Computed values

Zr2Sn3S7Se3 in Cm / r2SCAN+D3(BJ) / volume of the unit cell: 720.7 Å³ / number of atoms in the cell: 30
Cs3KLi2P2 in Pm / r2SCAN / cell volume: 270.1 Å³ / number of atoms in the cell: 8
Ag3Au in P4/mmm / PBEsol / unit cell volume (Z = 1): 66.75 Å³
Sr2Pt2Al in Immm / r2SCAN / unit-cell volume (10 atoms): 238.9 Å³
Ca2PtO4 in Cmmm / r2SCAN / volume of the conventional unit cell: 201.7 Å³ / number of atoms in the cell: 14
SrTiIrGa in F-43m / SCAN / volume of the conventional unit cell (16 atoms): 282.5 Å³
C6F8O4 in P-1 / r2SCAN+D3(BJ) / unit cell volume: 214.8 Å³ / number of formula units Z: 1
Sr2MgHg3Bi4 in P3m1 / r2SCAN+rVV10 / unit cell volume: 321.9 Å³ / number of formula units Z: 1
In4SnBr6 in P4/mnc / r2SCAN+rVV10 / unit cell volume: 692.6 Å³ / number of formula units Z: 2
cubic gallium monophosphide / r2SCAN / unit cell volume (8 atoms): 162.1 Å³
InGaN2 in Pmc21 / PBE / unit cell volume (8 atoms): 109.8 Å³ / volume per atom: 13.72 Å³
Ga3Al3Sb4As2 in Pmm2 / LDA / conventional cell volume: 314.6 Å³ / number of atoms in the cell: 12
EuB2O3F2 in P321 / r2SCAN / cell volume (Z = 1): 77.60 Å³
InSe3 in P1 / rev-vdW-DF2 / unit cell volume (Z = 2): 230.6 Å³
Na2MnI5Br in I4mm / PBEsol / volume of the unit cell (Z = 2): 646.0 Å³
2H delafossite copper indium oxide / SCAN / unit cell volume: 109.4 Å³ / number of formula units Z: 2
WAg in Cmmm / PBEsol / volume of the conventional unit cell (4 atoms): 64.46 Å³
CsKZn2Sb2 in C2/m / r2SCAN / conventional cell volume: 406.6 Å³ / number of atoms in the cell: 12
(SOBr2)(SO2Cl2) in P-1 / r2SCAN+D4 / cell volume (Z = 2): 437.0 Å³
Zr2Ta2Rh in I4/mmm / MACE-MPA-0 (machine-learned potential) / volume of the unit cell: 188.0 Å³ / number of atoms in the cell: 10
W2PtAl5 in P4/mmm / AM05 / conventional cell volume: 119.1 Å³ / number of atoms in the cell: 8 / volume per atom: 14.89 Å³
BaCa2N2 in P-3m1 / r2SCANh / unit-cell volume (Z = 1): 99.65 Å³ / volume per atom: 19.93 Å³
LiNbO3-type MgTiO3 in R3c / r2SCAN / conventional cell volume (hexagonal axes, 30 atoms): 305.7 Å³
Ga7As6Bi in I-4m2 / GFN1-xTB (tight binding) / cell volume V: 722.7 Å³ / number of formula units Z: 2
BeZn4Te5 in I-4m2 / r2SCAN / unit cell volume (20 atoms): 546.9 Å³ / volume per atom: 27.35 Å³
RbSeO2F in Pnma / r2SCAN / unit cell volume (20 atoms): 377.6 Å³
ScBN2 in C2/m / PBE / unit-cell volume (16 atoms): 149.2 Å³
Al3InP2As2 in Fmm2 / PBEsol / cell volume V: 728.8 Å³ / number of formula units Z: 4
Hf3TiO8 in Immm / PBEsol / unit-cell volume: 286.4 Å³ / number of atoms in the cell: 24
LiPd7 in Fm-3m / PBE / unit cell volume: 478.7 Å³ / number of formula units Z: 4
Zr3NiO in Cmcm / r2SCAN+rVV10 / unit cell volume: 318.0 Å³ / number of formula units Z: 4
CaLaO2(NO2) in Cm / HSE06 / volume of the conventional unit cell: 214.9 Å³ / number of formula units Z: 2